When antiperovskite Fe₃AgN is calculated with r2SCAN, the reflectivity for light of wavelength 450 nm is 46 %, the reflectivity for light of wavelength 550 nm is 48 %, the reflectivity for light of wavelength 633 nm is 52 % and the reflectivity for light of wavelength 650 nm is 51 %.